Computed values

Crystal  Space group  System  Functional  Average linear-response Hubbard U [eV]  Mean extended Hubbard parameter V for metal–ligand pairs (linear response) [eV]  d-state share of the valence band edge calculated with PBEsol+U+V [%]
MnAlSbO5  #55  element: Mn  PBEsol+U+V  7.55  1.15  6